Simulation summary

With DFT-HSE06, we obtain for Bi on Hf's site in amorphous HfO2 (mean over sites) (remark: this method missed its lab check; a learned potential made the glass) an unrelaxed charge transition level from E_VBM, -1 → 0 in the -1 geometry of 0.56 eV, an E_CBM − ε_vert(-1→0) of 5.05 eV, an unrelaxed charge transition level from E_VBM, -2 → -1 in the -2 geometry of 3.10 eV and an E_CBM − ε_vert(-2→-1) of 2.51 eV.
Calculations on substitutional Hf on the Nb site (Hf_Nb) in amorphous Nb28.57O71.43 (average over sites) with DFT-HSE06 (remark: this method missed its lab check; a learned potential made the glass) yield an unrelaxed charge transition level from E_VBM, 0 → -1 in the 0 geometry of 2.70 eV and an E_CBM − ε_vert(0→-1) of 1.59 eV.
Calculations on interstitial Cl (Cl_i) in amorphous Si40N40O20 (average over sites) with DFT-HSE06 (remark: this method missed its lab check in oxides; a learned potential made the glass) yield an unrelaxed charge transition level from E_VBM, +1 → 0 in the +1 geometry of 3.87 eV, an E_CBM − ε_vert(+1→0) of 0.81 eV, an unrelaxed charge transition level from E_VBM, 0 → -1 in the 0 geometry of 2.51 eV and an E_CBM − ε_vert(0→-1) of 2.18 eV.
Calculations on substitutional Yb on the Ta site (Yb_Ta) in amorphous Ta28.57O71.43 (average over sites) with DFT-HSE06 (remark: this method missed its lab check; a learned potential made the glass; often inside a band) yield an unrelaxed charge transition level from E_VBM, 0 → -1 in the 0 geometry of 5.49 eV and an E_CBM − ε_vert(0→-1) of -0.61 eV.
With DFT-HSE06, we obtain for substitutional Se on the O site (Se_O) in amorphous Al40O60 (average over sites) (remark: this method missed its lab check; a learned potential made the glass) an unrelaxed charge transition level from E_VBM, +2 → +1 in the +2 geometry of 4.59 eV, an E_CBM − ε_vert(+2→+1) of 0.87 eV, an unrelaxed charge transition level from E_VBM, +1 → 0 in the +1 geometry of 3.36 eV, an E_CBM − ε_vert(+1→0) of 2.10 eV, an unrelaxed charge transition level from E_VBM, 0 → +1 in the 0 geometry of 0.28 eV and an E_CBM − ε_vert(0→+1) of 5.18 eV.
Calculations on substitutional W on the Al site (W_Al) in amorphous Al28.57Mg14.29O57.14 (average over sites) with DFT-HSE06 (remark: this method missed its lab check; a learned potential made the glass; often inside a band) yield an unrelaxed charge transition level from E_VBM, +1 → 0 in the +1 geometry of 5.37 eV and an E_CBM − ε_vert(+1→0) of -0.20 eV.
With DFT-HSE06, we obtain for substitutional Hf on the Zr site (Hf_Zr) in amorphous Zr16.67Si16.67O66.67 (average over sites) (remark: this method missed its lab check; a learned potential made the glass) an unrelaxed charge transition level from E_VBM, +1 → 0 in the +1 geometry of 2.43 eV and an E_CBM − ε_vert(+1→0) of 3.13 eV.
Calculations on substitutional H on the O site (H_O) in amorphous Zr33.33O66.67 (average over sites) with DFT-HSE06 (remark: this method missed its lab check; a learned potential made the glass; only 2 of 6 sites gave a value) yield an unrelaxed charge transition level from E_VBM, -1 → 0 in the -1 geometry of 4.10 eV and an E_CBM − ε_vert(-1→0) of 1.21 eV.
With DFT-HSE06, we obtain for Ni on Al's site in amorphous HfAl2O5 (mean over sites) (remark: this method missed its lab check; a learned potential made the glass; only 2 of 6 sites gave a value) an unrelaxed charge transition level from E_VBM, 0 → +1 in the 0 geometry of -0.18 eV and an E_CBM − ε_vert(0→+1) of 5.91 eV.
With DFT-HSE06, we obtain for a native Al interstitial (Al_i) in amorphous Al50N50 (average over sites) (remark: this method missed its lab check in oxides; a learned potential made the glass) an unrelaxed charge transition level from E_VBM, +2 → +3 in the +2 geometry of 0.17 eV and an E_CBM − ε_vert(+2→+3) of 3.30 eV.
With DFT-HSE06, we obtain for substitutional Ni on the Si site (Ni_Si) in amorphous La18.18Si18.18O63.64 (average over sites) (remark: this method missed its lab check; a learned potential made the glass) an unrelaxed charge transition level from E_VBM, -1 → 0 in the -1 geometry of -0.01 eV, an E_CBM − ε_vert(-1→0) of 5.89 eV, an unrelaxed charge transition level from E_VBM, -1 → -2 in the -1 geometry of 3.85 eV and an E_CBM − ε_vert(-1→-2) of 1.98 eV.
Calculations on substitutional Cl on the O site (Cl_O) in amorphous Zr18.18Al18.18O63.64 (average over sites) with DFT-HSE06 (remark: this method missed its lab check; a learned potential made the glass; only 1 of 6 sites gave a value) yield an unrelaxed charge transition level from E_VBM, +1 → 0 in the +1 geometry of 5.55 eV, an E_CBM − ε_vert(+1→0) of -0.01 eV, an unrelaxed charge transition level from E_VBM, 0 → +1 in the 0 geometry of 2.86 eV, an E_CBM − ε_vert(0→+1) of 2.68 eV, an unrelaxed charge transition level from E_VBM, -1 → 0 in the -1 geometry of 3.79 eV and an E_CBM − ε_vert(-1→0) of 1.75 eV.
Calculations on interstitial N (N_i) in amorphous La18.18Hf18.18O63.64 (average over sites) with DFT-HSE06 (remark: this method missed its lab check; a learned potential made the glass) yield an unrelaxed charge transition level from E_VBM, -1 → 0 in the -1 geometry of 0.88 eV, an E_CBM − ε_vert(-1→0) of 4.45 eV, an unrelaxed charge transition level from E_VBM, -2 → -1 in the -2 geometry of 0.75 eV, an E_CBM − ε_vert(-2→-1) of 4.58 eV, an unrelaxed charge transition level from E_VBM, -2 → -3 in the -2 geometry of 3.93 eV and an E_CBM − ε_vert(-2→-3) of 1.40 eV.
With DFT-HSE06, we obtain for substitutional P on the O site (P_O) in amorphous La40O60 (average over sites) (remark: this method missed its lab check; a learned potential made the glass) an unrelaxed charge transition level from E_VBM, 0 → +1 in the 0 geometry of 0.80 eV, an E_CBM − ε_vert(0→+1) of 4.01 eV, an unrelaxed charge transition level from E_VBM, 0 → -1 in the 0 geometry of 3.10 eV, an E_CBM − ε_vert(0→-1) of 1.72 eV, an unrelaxed charge transition level from E_VBM, -1 → 0 in the -1 geometry of 1.49 eV and an E_CBM − ε_vert(-1→0) of 3.33 eV.
With DFT-HSE06, we obtain for substitutional F on the N site (F_N) in amorphous Hf18.18Si18.18N18.18O45.45 (average over sites) (remark: this method missed its lab check in oxides; a learned potential made the glass; only 2 of 6 sites gave a value) an unrelaxed charge transition level from E_VBM, +1 → 0 in the +1 geometry of 3.15 eV and an E_CBM − ε_vert(+1→0) of 1.09 eV.
With DFT-HSE06, we obtain for substitutional Nb on the Ga site (Nb_Ga) in amorphous Ga40O60 (average over sites) (remark: this method missed its lab check; a learned potential made the glass; only 2 of 6 sites gave a value) an unrelaxed charge transition level from E_VBM, -1 → 0 in the -1 geometry of 3.02 eV and an E_CBM − ε_vert(-1→0) of 0.76 eV.
Calculations on substitutional Sb on the Te site (Sb_Te) in amorphous Te33.33O66.67 (average over sites) with DFT-HSE06 (remark: this method missed its lab check; a learned potential made the glass) yield an unrelaxed charge transition level from E_VBM, 0 → +1 in the 0 geometry of 0.29 eV, an E_CBM − ε_vert(0→+1) of 3.63 eV, an unrelaxed charge transition level from E_VBM, 0 → -1 in the 0 geometry of 2.51 eV and an E_CBM − ε_vert(0→-1) of 1.41 eV.
With DFT-HSE06, we obtain for Re on Ti's site in amorphous TiO2 (mean over sites) (remark: this method missed its lab check; a learned potential made the glass; only 2 of 6 sites gave a value) an unrelaxed charge transition level from E_VBM, +1 → 0 in the +1 geometry of 3.87 eV, an E_CBM − ε_vert(+1→0) of 0.36 eV, an unrelaxed charge transition level from E_VBM, -1 → 0 in the -1 geometry of 2.95 eV and an E_CBM − ε_vert(-1→0) of 1.26 eV.
Calculations on interstitial Cu (Cu_i) in amorphous W25O75 (average over sites) with DFT-HSE06 (remark: this method missed its lab check; a learned potential made the glass) yield an unrelaxed charge transition level from E_VBM, +2 → +1 in the +2 geometry of 3.35 eV, an E_CBM − ε_vert(+2→+1) of 0.42 eV, an unrelaxed charge transition level from E_VBM, +1 → +2 in the +1 geometry of 1.38 eV and an E_CBM − ε_vert(+1→+2) of 2.38 eV.
Calculations on substitutional C on the Si site (C_Si) in amorphous Hf16.67Si16.67O66.67 (average over sites) with DFT-HSE06 (remark: this method missed its lab check; a learned potential made the glass; only 1 of 6 sites gave a value) yield an unrelaxed charge transition level from E_VBM, +1 → 0 in the +1 geometry of 3.36 eV, an E_CBM − ε_vert(+1→0) of 2.52 eV, an unrelaxed charge transition level from E_VBM, -1 → -2 in the -1 geometry of 5.70 eV and an E_CBM − ε_vert(-1→-2) of 0.23 eV.
Calculations on substitutional Sb on the Al site (Sb_Al) in amorphous La20Al20O60 (average over sites) with DFT-HSE06 (remark: this method missed its lab check; a learned potential made the glass; only 1 of 6 sites gave a value) yield an unrelaxed charge transition level from E_VBM, 0 → -1 in the 0 geometry of 5.44 eV and an E_CBM − ε_vert(0→-1) of -0.24 eV.
With DFT-HSE06, we obtain for substitutional vanadium on the Si site in amorphous Na22.22Si22.22O55.56 (average over sites) (remark: this method missed its lab check; a learned potential made the glass; HSE06 spreads holes too much in silica; often inside a band) an unrelaxed charge transition level from E_VBM, 0 → -1 in the 0 geometry of 5.26 eV and an E_CBM − ε_vert(0→-1) of -0.04 eV.
With DFT-HSE06, we obtain for interstitial Pt in amorphous SiO2 (mean over sites) (remark: this method missed its lab check; a learned potential made the glass; HSE06 spreads holes too much in silica) an unrelaxed charge transition level from E_VBM, -1 → 0 in the -1 geometry of 4.06 eV and an E_CBM − ε_vert(-1→0) of 3.43 eV.